Simulation summary

r²SCAN+rVV10 gives CsTl₂VBr₈ (space group No. 10) a magnetization M of 0.00 μ_B/atom. r²SCAN+U gives Mg₃VO₄ (space group No. 166) a magnetization M of 0.00 μ_B/atom. DFT-r2SCAN predicts that Mo4GeSn3 (space group P-43m) has a magnetization M of 1.01 μ_B/atom. r²SCAN+rVV10 predicts that BaLaNiTe₃ (space group No. 63) has a magnetization M of 0.00 μ_B/atom. DFT-PBEsol gives the (001) surface of V2MoGe6 (space group C222) (6.6 Å film) a magnetization M of 0.36 μ_B/atom. vdW-DF2 predicts that BaEuH₂Cl₂ (space group No. 74) has a magnetization M of 1.17 μ_B/atom. LDA+U predicts that PbMn₂F₆ (space group No. 162) (ferromagnetic) has a magnetization M of 1.11 μ_B/atom. r²SCAN+U predicts that BaGeMoO₅ (space group No. 15) has a magnetization M of 0.00 μ_B/atom. r²SCAN+rVV10 gives InCrSe₃ (space group No. 11) a magnetization M of 0.00 μ_B/atom. DFT-r2SCAN gives MnSc₂PuO₈ (space group No. 65) a magnetization M of 0.42 μ_B/atom. HSEsol gives HfFe₂ (space group No. 227) (parallel magnetic moments) a magnetization M of 1.30 μ_B/atom. In the lab, HfFe2 (MgCu2 type, Fd-3m) shows a saturation moment per atom of 0.973 μB. r²SCAN+rVV10 gives TbPdIn (space group P-62m) (remark: 4f moments left out) a magnetization M of 0.00 μ_B/atom.